Computed values

formula  space group  system  theory  remark  result
non-crystalline tantalum titanium oxide (Ta0.79Ti0.21O2.395)  -  -  r²SCAN with HSE06's shift  a learned potential made the glass  calculated Tauc gap 4.441 eV; refractive index at 633 nm 2.134
Ga2TeS  R3m  -  sX-LDA  -  calculated smallest direct gap 1.098 eV; hole mass (harmonic mean over directions) 0.462 m_e
TcCl4F  P-1  -  r²SCAN+rVV10  -  mean Bader basin volume (Tc) 11.2 Å³; mean Bader basin volume (Cl) 28.5 Å³; mean Bader basin volume (F) 13.0 Å³
Mn2Ir5Rh5  Pmmm  (1,1) superlattice  DFT (PBEsol)  -  density of states within about 0.4 eV of the Fermi level 1.033 states/eV per atom; spin polarisation near the Fermi level 22.45 %; largest spin moment on one atom 2.536 μB
Pt(001)/HfO2(001) (baddeleyite type)  -  -  r²SCAN+rVV10  -  spacing 1.53 Å
CuHfVO5  P-1  -  DFT (r2SCAN)  -  energy of formation -2.56 eV/atom
Zr3PdPt2Zn2In  Amm2  -  DFT (r2SCAN)  -  elastic constant (C11) 169 GPa; elastic constant (C12) 128 GPa; elastic constant (C13) 126 GPa; elastic constant (C22) 230 GPa; elastic constant (C23) 109 GPa; elastic constant (C33) 226 GPa
Th2AsS  R-3m  -  DFT (r2SCAN)  -  density 9.38 g/cm³; energy above competing phases 1 meV/atom; cohesive energy 6.25 eV/atom; states at Fermi level 0.65 per eV per atom